Computed values

With r2SCAN+D4, we obtain for TlCuSe2 [I-42d] a formation energy from the elements of -0.29 eV atom⁻¹. In the lab, TlCuSe2 (I-42d) shows a formation enthalpy of -97.91 kJ/mol (298 K, EMF).

With HSE06+SOC, we obtain for holes in YSc3S6 [P21/m, no. 11] an absolute Seebeck coefficient S(T = 900 K) at doping level N = 1e+18 cm⁻³ of 600 μV K⁻¹, an absolute Seebeck coefficient S(T = 900 K) at doping level N = 1e+19 cm⁻³ of 402 μV K⁻¹, an absolute Seebeck coefficient S(T = 900 K) at doping level N = 1e+20 cm⁻³ of 209 μV K⁻¹ and an absolute Seebeck coefficient S(T = 900 K) at doping level N = 1e+21 cm⁻³ of 56 μV K⁻¹.

Calculations on a sheet of As2Se3 [P-3m1] (2 layers) with evGW0@PBEsol yield a calculated band-gap energy of 0.95 eV. In experiments on bulk As2Se3 (amorphous), the optical gap is 1.76 eV (300 K, liquid quenched).

Calculations on indium tin zirconium oxide glass (Sn/(In+Sn+Zr) = 0.18, Zr/(In+Sn+Zr) = 0.05) with r2SCAN+rVV10 (remark: a learned potential made the glass) yield an amorphous limit of thermal conductivity (Cahill–Pohl) at 300 K of 0.90 W/(m K), a Cahill-Pohl lower limit to the thermal conductivity at high T of 1.0 W/(m K), a longitudinal sound speed cL of 5.10 km s⁻¹ and a transverse acoustic velocity of 2.52 km s⁻¹.

With r2SCAN meta-GGA, we obtain for the (100) surface of Fe6SnSi [P4/mmm] (ending in Fe3Sn over Fe3Si) an electron work function of 4.42 eV.

Calculations on the (010) surface plane of V9Ir [C2/m, no. 12] (4.2 Å thick layer) with r2SCAN meta-GGA yield a density of states within about 0.2 eV of the Fermi energy of 1.589 states/eV per atom.

With r2SCAN+SOC, we obtain for Mg3WN3 [Cmcm, no. 63] (remark: The undoped crystal's own electrons and holes change the coefficient by 10 μV/K or more up to 10²⁰ per cm³ at 300 K, up to 10²⁰ at 600 K and up to 10²¹ at 900 K, and the second set's often at heavier doping and lower temperature too. Those values, of which some even have their sign reversed, hang on the overlap, and on giving electrons and holes the same relaxation time. r2SCAN can close a real gap) a 300 K intrinsic carrier concentration of 1.4e+20 cm⁻³, a 600 K intrinsic carrier concentration of 1.7e+20 cm⁻³ and a 900 K intrinsic carrier concentration of 2.2e+20 cm⁻³.

Calculations on Ba2CoSbO6 [I4/mmm] with r2SCAN+U yield a convex hull distance ΔE_hull of 10 meV/atom, a crystal density of 6.85 g/cm³ and a heat of formation with spin-orbit effects included of -2.254 eV atom⁻¹.

Calculations on Au2HgSiS3Te [Cm, no. 8] (+1.5% biaxial strain parallel to (001)) with DFT (PBEsol) (remark: without LO-TO splitting) yield a highest optical phonon frequency at Γ of 495 1/cm.

With r2SCAN meta-GGA, we obtain for CdZnO2 [Cm, no. 8] a convex hull distance ΔE_hull of 95 meV/atom, a cohesive energy Ec of 3.41 eV atom⁻¹ and a crystal density of 6.89 g/cm³.

Calculations on In2Te [P4/nmm, no. 129] with HSE06 hybrid DFT yield a calculated band-gap energy of 0.00 eV.

Calculations on the (0001) surface of Cr2SiO8 [P-3] (no spin) with r2SCAN+rVV10 yield an E_vac − E_VBM of 8.90 eV.

Calculations on Gd4Cu2O [I4/mmm] with r2SCAN meta-GGA yield a magnetization M of 0.00 μ_B/atom.

With HSE06+SOC, we obtain for electron carriers in larnite (Ca2SiO4) an absolute Seebeck coefficient S(T = 300 K) at doping level N = 1e+18 cm⁻³ of -396 μV K⁻¹, an absolute Seebeck coefficient S(T = 300 K) at doping level N = 1e+19 cm⁻³ of -206 μV K⁻¹ and an absolute Seebeck coefficient S(T = 300 K) at doping level N = 1e+20 cm⁻³ of -65 μV K⁻¹.

Calculations on WPtGa4 [F222, no. 22] with r2SCAN meta-GGA yield a shear modulus G of 82 GPa and a Young's modulus of elasticity of 211 GPa.

With r2SCAN meta-GGA, we obtain for Mn2CrGeS6 [R3, no. 146] a closest Cr–S contact distance of 2.40 Å, a closest Mn–S contact distance of 2.42 Å and a closest Ge–S contact distance of 2.46 Å.

Calculations on the (010) surface of Na2MoO4 [Pnma] with r2SCAN meta-GGA yield an E_vac − E_VBM of 6.31 eV.

Calculations on Rb2NaCuCl6 [Fm-3m, no. 225] with r2SCAN+rVV10 yield a formation energy from the elements of -1.62 eV atom⁻¹.

With r2SCAN meta-GGA, we obtain for BeSiSb2 [Amm2] a lattice parameter a of 8.271 Å, a b lattice parameter of 8.229 Å, a cell length c of 11.63 Å, a crystal density of 4.711 g/cm³ and an average nearest-neighbor distance of 2.488 Å.

Calculations on NbMoSe3Te [P3m1] (-3% biaxial strain in the (0001) plane) with r2SCAN+D3(BJ) yield a density of states within about 0.2 eV of the Fermi energy of 0.544 states/eV per atom, an E(ε) − E(0) of 25.33 meV/atom and an average in-plane stress (tensile positive) of -6.262 GPa.

With r2SCAN meta-GGA, we obtain for Sc2Pd5Al [Pbam, no. 55] an atomic volume of 15.8 Å³ per atom.

Calculations on KTbCu2F8 [I422, no. 97] with HSE06 hybrid DFT (remark: 4f moments left out) yield a max. abs. magnetic moment per Cu atom (within atomic spheres) of 0.81 μ_B.

Calculations on interstitial zirconium (Zr_i) in Mg6ZrO8 [Fm-3m, no. 225] with DD-RSH-CAM (remark: further charges may be stable; The perfect crystal gains by a distortion that a defect or a carrier set off in another calculation, so it is probably unstable at 0 K, and these numbers are for the undistorted form) yield an E(4+/3+) - E_VBM of 5.49 eV, an E_CBM - E(4+/3+) of 2.64 eV, an E(3+/2+) - E_VBM of 6.39 eV, an E_CBM - E(3+/2+) of 1.74 eV, an E(2+/+) - E_VBM of 7.15 eV and an E_CBM - E(2+/+) of 0.98 eV.

Calculations on Y5ZnGa2 [I4/mcm, no. 140] with r2SCAN meta-GGA yield an interband imaginary permittivity ε″ at 3 eV of 6.8 and an interband imaginary permittivity ε″ at 5 eV of 8.0.